First-principles data

r2SCAN+rVV10 predicts that amorphous GeSbTe (atomic ratio Ge:Sb:Te = 5:33:62) (remark: a learned potential made the glass; this method failed its lab check; its conductivities tend to be low) has a κAF(300 K) of 0.160 W/(m·K) and a thermal diffusivity (300 K) of 0.139 mm²/s.
r2SCAN+rVV10 predicts that amorphous C58H32Si10 at 2.470 g/cm³ (remark: a learned potential made the glass; the glass is under strong stress; this method failed its lab check; its conductivities tend to be low) has a κAF(300 K) of 1.18 W/(m·K) and a thermal diffusivity (300 K) of 0.574 mm²/s.
r2SCAN+rVV10 predicts that amorphous Si65Al13Y13B9 oxide (remark: a learned potential made the glass; this method failed its lab check; its conductivities tend to be low) has a κAF(300 K) of 0.815 W/(m·K) and a thermal diffusivity (300 K) of 0.445 mm²/s.